First-principles data

Within r2SCAN, Sr2Au4Zn3Bi (P-4m2) is found to have an energy above hull of 78 meV/atom, a cohesive energy of 2.92 eV/atom, a states at Fermi level of 0.40 per eV per atom, an unenhanced Sommerfeld coefficient of 9.5 mJ/(mol K²), a density of 9.96 g/cm³ and a formation energy with spin-orbit coupling of -0.521 eV/atom.

Li2ZrN2 (P-3m1) was studied in r2SCAN, where its isochoric heat capacity (50 K) equals 6.5 J/(mol K), its isochoric heat capacity (100 K) equals 23.0 J/(mol K), its isochoric heat capacity (200 K) equals 63.5 J/(mol K), its isochoric heat capacity (298 K) equals 88.5 J/(mol K), its isochoric heat capacity (600 K) equals 114.0 J/(mol K) and its isochoric heat capacity (1000 K) equals 120.5 J/(mol K).

Within PBEsol+DMFT, Nb5In (P-62m) is found to have an electronic heat capacity coefficient γ of 23.184 mJ/(mol K²).

Within PBEsol+DMFT, TiW2 (I4/mmm) is found to have an electronic heat capacity coefficient γ of 7.635 mJ/(mol K²).

Within r2SCAN+rVV10, amorphous Si72Ca17B11 oxynitride with 59% N (remark: a learned potential made the glass) is found to have a vibrational entropy at 300 K of 1.53 k_B per atom and a zero-point energy of 105 meV/atom.

SnV2O6 (P-31m) was studied in harmonic phonons in HSE06 (with PBEsol+U's Born charges), where its vibrational entropy at 298 K by HSE06 equals 139.5 J/(mol K), its harmonic heat capacity at 298 K by HSE06 equals 161.1 J/(mol K), its ratio of the lowest phonon gap's upper edge to its lower (1 if there is no gap) by HSE06 equals 1.01, its highest phonon at Γ without the LO shift by HSE06 equals 764 cm⁻¹, its most imaginary phonon (negative, or 0 if there is none) by HSE06 equals 0 cm⁻¹ and its lowest optical phonon at Γ (negative if imaginary) by HSE06 equals 107 cm⁻¹.

L21 NbFe2Ga was studied in PBEsol, where its lowest optical phonon at the zone centre (negative if imaginary) equals 219.4 cm⁻¹, its mean linear thermal expansion coefficient at 300 K equals 7.259 10⁻⁶/K, its mean Grüneisen parameter at 300 K equals 1.712, its heat capacity at constant pressure at 300 K equals 91.56 J/(mol K) and its entropy at 298.15 K equals 102.16 J/(mol K).

Mg2Nb3O8 (C2/m) was studied in PBEsol+DMFT, where its electronic heat capacity coefficient γ equals 15.86 mJ/(mol K²).

Within r2SCAN, Pd3Au7 (C2/m) is found to have an energy above hull of 5 meV/atom, a cohesive energy of 3.72 eV/atom, a states at Fermi level of 0.29 per eV per atom, an unenhanced Sommerfeld coefficient of 6.8 mJ/(mol K²), a density of 16.9 g/cm³ and a formation energy with spin-orbit coupling of -0.103 eV/atom.

Within r2SCAN, Mg5Rh6Zn (Immm) is found to have an energy above hull of 0.0 meV/atom, a cohesive energy of 4.02 eV/atom, a states at Fermi level of 0.48 per eV per atom, an unenhanced Sommerfeld coefficient of 13.7 mJ/(mol K²) and a density of 7.69 g/cm³.

Ta6FeRu5 (Immm) was studied in r2SCAN, where its energy above hull equals 51 meV/atom, its cohesive energy equals 7.32 eV/atom, its states at Fermi level equals 0.74 per eV per atom, its unenhanced Sommerfeld coefficient equals 20.9 mJ/(mol K²), its density equals 14.68 g/cm³ and its formation energy with spin-orbit coupling equals -0.337 eV/atom.

vacancy-ordered double perovskite Cs2HfI6 was studied in r2SCAN+rVV10, where its vibrational entropy (50 K) equals 144.9 J/(mol K), its vibrational entropy (100 K) equals 271.8 J/(mol K), its vibrational entropy (200 K) equals 418.5 J/(mol K), its vibrational entropy (298 K) equals 506.7 J/(mol K), its vibrational entropy (600 K) equals 662.4 J/(mol K) and its vibrational entropy (1000 K) equals 776.7 J/(mol K).

The (010) surface of VHf3NbC5 (Imm2) (4.5 Å film) was studied in PBEsol+DMFT, where its electronic heat capacity coefficient γ equals 13.94 mJ/(mol K²).

CrPt4Zn (P4/mmm) was studied in PBEsol+DMFT (remark: not the ground state), where its electronic heat capacity coefficient γ equals 22.866 mJ/(mol K²).

Within r2SCAN, Sc5Ga2Bi (I4/mcm) is found to have an energy above hull of 2 meV/atom, a cohesive energy of 4.16 eV/atom, a states at Fermi level of 0.85 per eV per atom, an unenhanced Sommerfeld coefficient of 15.92 mJ/(mol K²), a density of 5.41 g/cm³ and a formation energy with spin-orbit coupling of -0.635 eV/atom.

Within r2SCAN, MgTaNi4 (F-43m) is found to have an energy above hull of 77 meV/atom, a cohesive energy of 4.91 eV/atom, a states at Fermi level of 0.88 per eV per atom, an unenhanced Sommerfeld coefficient of 12.48 mJ/(mol K²), a density of 9.76 g/cm³ and a formation energy with spin-orbit coupling of -0.199 eV/atom.

Within r2SCAN, SrPd6Ag6 (Immm) is found to have an energy above hull of 13 meV/atom, a cohesive energy of 3.56 eV/atom, a states at Fermi level of 0.33 per eV per atom, an unenhanced Sommerfeld coefficient of 10.1 mJ/(mol K²) and a density of 9.84 g/cm³.

Within r2SCAN, Nd3Cu4Sn4 (Immm) (remark: 4f levels left out) is found to have an energy above hull of 0.0 meV/atom, a states at Fermi level of 0.21 per eV per atom, an unenhanced Sommerfeld coefficient of 5.3 mJ/(mol K²), a density of 8.05 g/cm³ and a formation energy with spin-orbit coupling of -0.582 eV/atom.

Within r2SCAN, YAg6Al6 (Immm) is found to have an energy above hull of 8 meV/atom, a cohesive energy of 3.49 eV/atom, a states at Fermi level of 0.27 per eV per atom, an unenhanced Sommerfeld coefficient of 8.3 mJ/(mol K²) and a density of 6.62 g/cm³.

Within PBEsol+DMFT, La3FeIn (Pm-3m) is found to have an electronic heat capacity coefficient γ of 16.620 mJ/(mol K²).

Within PBEsol+DMFT, Mo3VS8 (P-6m2) (at 1.5 GPa) is found to have an electronic heat capacity coefficient γ of 11.40 mJ/(mol K²).

Sc6CN2 (C2/m) (element: Sc) was studied in r2SCAN, harmonic, at constant volume, where its harmonic heat capacity at 298 K by r2SCAN equals 184.5 J/(mol K).

Within r2SCAN, TiCo3Ir2Al2 (P-4m2) is found to have an energy above hull of 83 meV/atom, a cohesive energy of 5.66 eV/atom, a states at Fermi level of 0.28 per eV per atom, an unenhanced Sommerfeld coefficient of 5.36 mJ/(mol K²), a density of 10.62 g/cm³ and a formation energy with spin-orbit coupling of -0.618 eV/atom.

amorphous Sn0.44In0.39Ga0.17O1.72 was studied in r2SCAN+rVV10 (remark: a learned potential made the glass), where its vibrational entropy at 300 K equals 2.48 k_B per atom and its zero-point energy equals 66.2 meV/atom.